Simulation summary

When O migration by the vacancy mechanism in LiTaO3 (rhombohedral, charge +2) is calculated with r2SCAN (remark: not checked against measurements), the migration barrier for a nearest-neighbor hop of 2.72 Å is 0.91 eV.
When interstitial Fe (Fe_i) diffusion in zincblende aluminum arsenide (space group #216) (q = 0, unpaired electrons: 2) is calculated with HSE06, the 3D migration barrier is 0.65 eV.
When interstitial Fe (Fe_i) diffusion in corundum alumina (q = +3, unpaired electrons: 1) is calculated with HSE06 (remark: 1 of the search's elastic bands or relaxations gave no result, which could hide a lower path; If the spin changes on the way, to 3 unpaired electrons, the barrier in r2SCAN in the smaller cell could be as low as 3.35 eV; If the spin changes on the way, to 5 unpaired electrons, the barrier in r2SCAN could be as low as 2.87 eV; In HSE06 the form with 5 unpaired electrons is 0.38 eV lower, and its own barrier is 2.80 eV; this method missed its lab check), the migration energy along the [0 0 1] direction is 3.62 eV.
We ran r2SCAN on a learned potential's paths on O migration by the vacancy mechanism in LaYO3 (space group Ibca) (charge: -2, path: the easiest) and found that its migration barrier is 0.86 eV.
We ran r2SCAN on interstitial Au (Au_i) diffusion in rutile germanium dioxide (space group #136) (q = +1) and found that its migration energy along [0 0 1] is 0.36 eV and its three-dimensional diffusion barrier (upper limit) is 1.30 eV.
We ran RPA+ on r2SCAN's orbitals on interstitial Pt (Pt_i) diffusion in zincblende gallium phosphide (q = 0) and found that its 3D migration barrier is 0.74 eV.
When interstitial K (K_i) diffusion in anatase titanium dioxide (space group #141) (q = +1) is calculated with r2SCAN, the 3D migration barrier is 0.77 eV.
When In migration by the interstitial mechanism in BAs (zinc-blende, charge +1) is calculated with RPA+ on HSE06's orbitals (remark: In r2SCAN another form that isn't compact lies up to 0.4 eV below the one that the barrier counts from; this method missed its lab check), the migration barrier at least along [1 0 0] is 2.40 eV.